{"formula": "triclinic InCrBF₆", "sg": "P1", "xc": "DD-RSH-CAM", "computed largest energy gap near the Fermi level [eV]": 6.074, "computed HOMO-LUMO energy gap ΔEHL [eV]": 6.074, "largest on-site spin moment [μB]": 3.764}
{"formula": "cubic RhZn₆", "sg": "Fm-3m", "xc": "DFT (r2SCAN)", "Rh 4d projected DOS at the Fermi level (states/eV per Rh atom)": 0.46, "Zn 3d projected DOS at the Fermi level (states/eV per Zn atom)": 0.006}
{"formula": "orthorhombic Cs₂Au₂VTe₄", "sg": "C222", "xc": "r²SCAN+rVV10", "spontaneous magnetization [T]": 0.038, "degree of spin polarisation at the Fermi energy [%]": 100}
{"formula": "Gd₀.₆₂₅Bi₀.₃₇₅VO₄", "sg": "I4₁/amd", "case": "disordered solid solution", "xc": "DFT (r2SCAN)", "formation energy per atom [eV per atom]": -2.82}
{"formula": "monoclinic Ba₄P₂IBr", "sg": "P2/m", "xc": "rev-vdW-DF2", "remark": "doubtful", "hole effective mass (harmonic mean over directions) [m_e]": 1.429}
{"formula": "Rb2SiAs2", "sg": "Ibam", "case": "holes", "xc": "r²SCAN + SOC", "S at carrier concentration 1e+18 cm⁻³ and T = 300 K [uV/K]": 511, "S at carrier concentration 1e+19 cm⁻³ and T = 300 K [uV/K]": 315, "S at carrier concentration 1e+20 cm⁻³ and T = 300 K [uV/K]": 143, "S at carrier concentration 1e+21 cm⁻³ and T = 300 K [uV/K]": 51}
{"formula": "tetragonal Y₂NpO₆", "sg": "P4₂/mnm", "xc": "r²SCAN+U", "net magnetization [μB/atom]": 0.00}
{"formula": "tetragonal BaZnAsF", "sg": "P4/nmm", "xc": "DFT (r2SCAN)", "formation energy per atom [eV per atom]": -2.09}
{"formula": "bilayer SnO", "xc": "r²SCAN+rVV10", "work of separation W_sep [J/m^2]": 0.475, "shear-mode force constant per unit area [GPa/nm]": 71.6, "vertical distance between the layers' facing surface atoms [Å]": 2.49}
{"formula": "monoclinic In₄(P₂S₆)₃", "sg": "P2₁/c", "xc": "r²SCAN0", "a [Å]": 7.095, "b-axis lattice constant [Å]": 10.553, "unit cell dimension c [Å]": 18.298, "β angle [deg]": 106.73}
{"formula": "Ba2InPO6", "sg": "Fm-3m", "case": "+2.25% biaxial strain in the (001) plane, other dimensions held", "xc": "hybrid DFT (HSE06)", "remark": "without LO-TO splitting", "highest optical phonon frequency at Γ [cm-1]": 725}
{"formula": "TbScO3", "sg": "Pnma", "xc": "DFT (r2SCAN)", "electron Fröhlich parameter αe": 4.55, "electron polaron stabilization energy [meV]": 343, "hole polaron coupling constant (Froehlich alpha)": 3.34, "binding energy of the hole polaron [meV]": 248, "average LO phonon energy [meV]": 70}